{"compound": "Ba2NiZnAs2", "space_group": "P-6m2, No. 187", "method": "r2SCAN+rVV10", "cell volume (Z = 1) [Å³]": 150.0}
{"compound": "Y7Ir6Cl2", "space_group": "I4/mmm", "method": "r2SCAN+rVV10", "unit cell volume [Å³]": 611.1, "number of formula units Z": 2}
{"compound": "Hf3MoN4", "space_group": "Pmn21, No. 31", "method": "DFT (LDA)", "cell volume V (Z = 2) [Å³]": 175.2}
{"compound": "Ba2Pt", "space_group": "R-3m", "method": "DFT-r2SCAN", "conventional cell volume (hexagonal axes) [Å³]": 413.8, "number of atoms in the cell": 9}